Within r2SCAN meta-GGA, RbGd2Se6 (Immm, no. 71) is found to have a volume of the conventional unit cell of 534.2 Å³, a number of formula units Z of 2 and a volume per atom of 29.68 Å³.
Rb4AuI2Cl (P2/m, no. 10) was studied in SevenNet-l3i5+D3(BJ) (machine-learned potential), where its cell volume equals 348.7 Å³ and its number of atoms in the cell equals 8.